{"formula": "Pmn21 Cu2MgSiS4(110) on P-3m1 La2O3(0001)", "xc": "r2SCAN+rVV10", "W_sep [J/m^2]": 0.674, "minimum distance across the interface d_min [Å]": 1.90, "potential step due to the interface dipole [eV]": 1.11}
{"formula": "RuIr6Zn", "sg": "P4/mmm", "xc": "r²SCAN", "nearest-neighbour spacing d(Ir–Ir) [Å]": 2.68, "Ru–Ir nearest-neighbor distance [Å]": 2.68, "Ir–Zn nearest-neighbor distance [Å]": 2.71}
{"formula": "trigonal Cu₃CsO₂", "sg": "P3̄m1", "xc": "Boltzmann equation in r2SCAN+U", "off-diagonal share of the phonon thermal conductivity at room temperature in an r2SCAN+U BTE calculation [%]": 12.28, "lattice thermal conductivity anisotropy κ_max/κ_min at room temperature (r2SCAN+U, BTE)": 3.32, "lowest directional κ_L at room temperature (r2SCAN+U, phonon BTE) [W/m-K]": 0.50, "mean fractional linewidth ⟨Γ/ω⟩ at room temperature from the r2SCAN+U phonon Boltzmann equation [%]": 3.95, "mean phonon thermal conductivity κ_ph at room temperature calculated using r2SCAN with a Hubbard U correction [W/m-K]": 1.27}
{"formula": "monoclinic Sc₄N₂S₃", "sg": "C2/m", "case": "calculated at 600 K", "xc": "r²SCAN", "50% quantile of the κ_L-weighted phonon frequency distribution [cm^-1]": 88, "90% quantile of the κ_L-weighted phonon frequency distribution [cm^-1]": 253}
{"formula": "trigonal AuAsTeO₆", "sg": "P3̄1c", "xc": "r²SCAN", "reflectivity (450 nm) [%]": 11, "reflectivity (550 nm) [%]": 15, "reflectivity (633 nm) [%]": 14, "reflectivity (650 nm) [%]": 14}
{"formula": "Ba2Au4InGe3", "sg": "P-4m2", "xc": "r²SCAN", "Drude plasma frequency [eV]": 4.51, "rms Fermi velocity ⟨v_F²⟩^(1/2) [×10⁵ m/s]": 6.51, "figure of merit ρ_0λ [×10⁻¹⁶ Ω m²]": 16.2, "minimum plasma frequency [eV]": 3.54, "maximum Drude plasma frequency [eV]": 4.92, "resistivity × MFP along the best axis [×10⁻¹⁶ Ω m²]": 13.8}
{"formula": "hexagonal Ga₃CoHf₃Ge₂", "sg": "P6̄2m", "xc": "r2SCAN+SOC", "orbital moment μ_L of Co for spins parallel to the c axis [Bohr magnetons]": 0.054, "Co orbital moment for magnetization along the a axis [Bohr magnetons]": 0.073}
{"formula": "tetragonal MnCu₂SiSe₄", "sg": "I4̄2m", "xc": "r2SCAN shifted to the HSE06 gap", "RI (long-wavelength limit)": 2.69, "optical dielectric constant": 7.25, "optical constant n at 589 nm": 3.08, "Δn (long-wavelength limit)": 0.061, "birefringence at a wavelength of 589 nm": 0.142, "absorption threshold for vertical transitions at α = 1 μm⁻¹ [eV]": 2.03}